Simulation summary

Crystal  Space group  System  Functional  Remark  Result  measured
Ta$_2$Co$_7$  C2/m  -  DFT-PBEsol  doubtful: it relaxed to a cell whose proportions differ from the given one's by over 8%  net magnetic moment μ 0.7 μB/atom  -
beta-B$_2$O$_3$  Cmc2$_1$  -  DFT-r2SCAN  -  lowest optical phonon frequency at Γ (imaginary shown as negative) 288.3 cm^-1; average high-frequency dielectric constant 2.891; mean long-wavelength refractive index 1.700  B2O3 (amorphous): refractive index 1.464 (fusion-formed glass)
defect chalcopyrite MgGa$_2$Se$_4$  -  -  DFT-r2SCAN  -  elastic stiffness c33 55.91 GPa; elastic stiffness c44 32.17 GPa; highest phonon frequency at q = 0 for the cell used in the calculation 283.9 cm^-1; Poisson's ratio (Voigt–Reuss–Hill average) 0.265; polycrystalline longitudinal elastic wave velocity v$_l$ 3.860 km s⁻¹; shear sound speed (polycrystalline) 2.182 km s⁻¹  -
Sc$_4$AuGa$_3$(110)  P4/mmm  slab thickness = 11.8 Å  SevenNet-l3i5 (machine-learned potential)  -  specific surface energy 0.9 J m⁻²  -
Cu$_2$InGaTe$_4$  I-4  biaxial ε$_∥$ = +1.5%, (110) plane  DFT-PBEsol  -  energy difference ΔE with respect to the unstrained lattice 3.836 meV per atom; average in-plane stress (tensile positive) 1.437 GPa  -
TiSiSe  P4/nmm  -  DFT-r2SCAN  -  shear modulus μ 45.1 GPa; Young modulus 105 GPa; Poisson's ratio (μ) 0.17; density 4.90 g/cc; K 20.5 GPa; universal anisotropy index A^U 9.4  -
Ga$_4$SnO$_8$  C2/m  -  DFT-r2SCAN  -  net magnetic moment μ 0.0 μB/atom  -
BaCuZn4  C2/m  -  DFT-r2SCAN  -  hyperbolic spectral bandwidth Δ(ħω) 0.00 eV; mean imaginary part of the interband dielectric function from 800 to 2500 nm 41  -
Ca$_2$OsH$_6$  Fm-3m  -  DFT-r2SCAN  -  phonon cut-off frequency ν$_{max}$ 1972 cm^-1; average phonon wavenumber 793 cm^-1; Debye characteristic temperature from the first moment of the phonon spectrum 1521 K; largest gap in the phonon spectrum 781 cm^-1; zero-point energy 147.5 meV per atom; mass-specific isochoric heat capacity at 298 K 0.397 J g⁻¹ K⁻¹  -
film of Na(110) on Pt$_2$Si(100) (ThH2 structure)  -  -  r2SCAN+rVV10  -  ideal work of separation (W$_{sep}$) 1.92 J m⁻²; interfacial work of adhesion (bounded above by 2γ of the metal) 0.53 J m⁻²; Young's contact angle 0 deg; interfacial distance 2.04 Å  -
Zr$_3$NiPt$_2$Zn$_3$  P-62m  -  DFT-r2SCAN  -  V/N 17 Å^3/atom  -
Nb$_3$AuC  Cmcm  -  DFT-r2SCAN  -  stiffness matrix element C$_{11}$ 276 GPa; stiffness matrix element C$_{12}$ 166 GPa; stiffness matrix element C$_{13}$ 194 GPa; stiffness matrix element C$_{22}$ 275 GPa; stiffness matrix element C$_{23}$ 144 GPa; stiffness matrix element C$_{33}$ 341 GPa  -
BaNi$_2$(AsO$_4$)$_2$  R-3  at T = 300 K  r2SCAN+U  -  100 × F$_{cubic}$/F$_{harmonic}$ at classical thermal displacements 16; 100 × τ$_{4ph}$⁻¹/τ$_{total}$⁻¹ for heat-carrying modes 9; wave-like tunneling share of κ$_L$ in percent 8  -
Sr$_2$Pd$_3$GaGe$_4$  P-4m2  -  DFT-r2SCAN  -  absorption cross section per particle volume (C$_{abs}$/V) for a small sphere immersed in water, 400 to 700 nm 26 μm²/μm³; absorption cross section per particle volume (C$_{abs}$/V) for a small sphere immersed in water, 700 to 1350 nm 6.0 μm²/μm³  -
CdPtO$_3$  Pnma  -  DFT-HSE06  -  calculated E$_g$^dir 1.95 eV; calculated electronic band gap E$_g$ with SOC included 1.96 eV  -
MgGaMoO$_4$  Imma  -  r2SCAN+U  -  conduction-band effective mass 0.47 m₀  -
SrLaZn$_4$  Imm2  -  DFT-r2SCAN  -  Sr-site V$_{zz}$ -2.60 ×10²¹ V/m²; η of the EFG at Sr 0.13; magnitude of C$_Q$(Sr) 19.2 MHz; Sr NQR frequency ν$_{NQR}$ (highest line) 3.19 MHz; La-site V$_{zz}$ -6.13 ×10²¹ V/m²; η of the EFG at La 0.92  -
BaSi$_7$P$_{10}$  P1  oxygen substitutional on phosphorus, Wyckoff site 1a, (x, y, z) = (0.54, 0.17, 0.91), atomic chemical potentials minimizing the defect formation energy  r2SCAN with HSE06 band edges  -  charge-state +1 formation energy (E$_F$ at the VB maximum) -0.15 eV; charge-state 0 formation energy (E$_F$ at the VB maximum) 1.20 eV; charge-state -1 formation energy (E$_F$ at the VB maximum) 3.33 eV  -
P63/mmc NbSe2(0001) on P63/mmc Zr(10-11)  -  -  r2SCAN+rVV10  -  separation work 3.05 J m⁻²; shortest distance across the interface 2.68 Å; contact potential difference V$_{CPD}$ 1.97 eV  -
alpha-Na$_2$S$_2$  -  conduction electrons  HSE06 + spin-orbit coupling  -  absolute Seebeck coefficient S(T = 900 K) at doping level N = 1e+18 cm⁻³ -696 uV/K; absolute Seebeck coefficient S(T = 900 K) at doping level N = 1e+19 cm⁻³ -498 uV/K; absolute Seebeck coefficient S(T = 900 K) at doping level N = 1e+20 cm⁻³ -307 uV/K; absolute Seebeck coefficient S(T = 900 K) at doping level N = 1e+21 cm⁻³ -144 uV/K  -
IrSiS  P2$_1$  -  DFT-HSE06  -  calculated E$_g$^dir 1.88 eV; calculated electronic band gap E$_g$ with SOC included 1.54 eV; calculated SOC-corrected minimum direct gap 1.73 eV  -
CaMnAgP  P4/nmm  -  DFT-HSE06  -  calculated energy gap 0.0 eV  -
Co$_4$PdPt$_5$  P4/mmm  -  DFT-r2SCAN  -  ε$_2$^inter(0.5 eV) 74; ε$_2$^inter(0.75 eV) 61; ε$_2$^inter(1 eV) 43; ε$_2$^inter(1.25 eV) 36; ε$_2$^inter(1.5 eV) 34; ε$_2$^inter(2 eV) 26  -
Ti$_5$NiSb$_2$  I4/mcm  -  DFT-r2SCAN  -  orbital-resolved DOS at E$_F$ for Ti 3d (eV⁻¹ per Ti atom) 1.17; orbital-resolved DOS at E$_F$ for Ni 3d (eV⁻¹ per Ni atom) 0.58; orbital-resolved DOS at E$_F$ for Sb 5s (eV⁻¹ per Sb atom) 0.010; orbital-resolved DOS at E$_F$ for Sb 5p (eV⁻¹ per Sb atom) 0.084  -